| Crystal | Symmetry | Functional | Result |
|---|---|---|---|
| CsAl3S5 | P21/c | r²SCAN+rVV10 | distance between the nearest aluminum and sulfur atoms 2.19 angstrom; distance between the nearest cesium and sulfur atoms 3.58 angstrom |
| AcGaSe2 | P21/m | r²SCAN+rVV10 | distance between the nearest gallium and selenium atoms 2.47 angstrom; distance between the nearest actinium and selenium atoms 3.17 angstrom |